HfZr$_3$O [R-3] | DFT-r2SCAN | conventional cell volume (hexagonal axes): 1700 Å³ | number of atoms in the cell: 90 | volume per atom: 18.89 Å³
cubic barium zirconium oxide | PET-OMat (a learned potential that was trained on PBE), at its own relaxed structure and not DFT's | conventional cell volume: 75.95 Å³ | number of atoms in the cell: 5
NbB$_2$ (niobium diboride) [P6$_3$/mmc] | PET-OMAD-S (machine-learned potential) | conventional cell volume: 116.5 Å³ | number of atoms in the cell: 12
K$_2$NaCu$_3$As$_2$ [R3m] | DFT-r2SCAN | conventional cell volume (hexagonal axes): 543.4 Å³ | number of formula units Z: 3 | volume per atom: 22.64 Å³
TiTaSi [Ima2] | MACE-MPA-0 (machine-learned potential) | conventional cell volume: 190.1 Å³ | number of atoms in the cell: 12
LaTaO4 [P-4m2] | DFT-PBE | conventional cell volume (6 atoms): 76.78 Å³ | volume per atom: 12.80 Å³
BiCsNb₂O₇ [P4/mmm, tetragonal] | MACE-MPA-0 (machine-learned potential) | conventional cell volume (11 atoms): 179.5 Å³
In$_3$GaBN$_5$ [R3m] | PET-OMat-S (machine-learned potential) | conventional cell volume (hexagonal axes, Z = 3): 396.6 Å³ | volume per atom: 13.22 Å³
SrAl$_2$HfO$_6$ [P4/mmm] | DFT-PBEsol | conventional cell volume: 99.17 Å³ | number of formula units Z: 1 | volume per atom: 9.917 Å³
ordered Ga$_{0.2}$Al$_{0.8}$As$_{0.4}$Sb$_{0.6}$ [I-4m2] | DFT-HSE06 | conventional cell volume (20 atoms): 533.7 Å³
MgLu$_2$O$_4$ [Imma] | DFT-PBEsol | conventional cell volume (28 atoms): 367.6 Å³
Ba$_3$BiAs$_4$ [Immm] | DFT-r2SCAN | conventional cell volume (Z = 2): 542.2 Å³ | volume per atom: 33.89 Å³